First-principles data

As1 Cu1 O4 Tl2 (P21/c); r2SCAN; Tl 6s orbital occupancy per atom: 1.8; thallium 6s band centre (filled states only, valence band top at zero): -4.44 eV; Tl 6p orbital occupancy per atom: 0.7; thallium 6p band centre (filled states only, valence band top at zero): -4.08 eV; Cu 3d orbital occupancy per atom: 9.6; copper 3d band centre (filled states only, valence band top at zero): -1.31 eV
C15 ZrCr2 (Fd-3m); revPBE+D3; spin magnetic moment of Cr: 0.00 μ_B
Ca2 Ga3 Ir1 (P63/mmc); r2SCAN; unscreened intraband plasma energy: 3.67 eV; smallest eigenvalue of the unscreened plasma frequency tensor: 3.42 eV; lowest plasmon energy: 14.23 eV; solar absorptance of an opaque sample: 47 %; T_vis of a 10 nm film: 23 %; width of the hyperbolic region: 0.00 eV
(111) Co2 P1 surface (Fm-3m), nonmagnetic calculation; r2SCAN; electron work function: 4.4 eV
Al8 Ge1 Ir2 (C2/m); r2SCAN; Ge 4p orbital occupancy per atom: 2.8; centroid of the occupied Ge 4p PDOS (EF = 0): -4.15 eV
ordered BeSiAs0.5P1.5 (C2); r2SCAN; mean energy of the longitudinal polar phonons: 63 meV
ZnC4N4H2S6 (Pbcn); r2SCAN+rVV10; unsigned quadrupole coupling constant (QCC) of H: 0.209 MHz; highest pure quadrupole resonance frequency of hydrogen: 0.166 MHz
Ca1 Cr1 O7 P2 (P-1); r2SCAN+U; Vzz at the Ca nucleus: 4.04 ×10²¹ V/m²; η of the EFG at Ca: 0.11; unsigned quadrupole coupling constant (QCC) of Ca: 3.99 MHz; highest pure quadrupole resonance frequency of calcium: 0.853 MHz; Vzz at the Cr nucleus: -1.33 ×10²¹ V/m²; η of the EFG at Cr: 0.58
Cs2 H4 Pt1 (P42/mnm); r2SCAN; average on-site harmonic force constant for cesium: 26 N/m; average on-site harmonic force constant for platinum: 337 N/m; average on-site harmonic force constant for hydrogen: 89 N/m
Co3 Ti2 Zn2 (R-3m); r2SCAN; B0: 125 GPa
Ba5 Bi4 (Cmce), external pressure of 2 GPa; r2SCAN; distance from bismuth to the furthest atom in its first coordination sphere: 3.551 Å; volumetric change: -6.189 %
rutile TiO2, vacancy-assisted diffusion of substitutional N on O sites, q = +1; RPA+ on r2SCAN's orbitals (remark: The test that the top is a first-order saddle didn't settle; this method missed its lab check); migration barrier in all three dimensions: 1.38 eV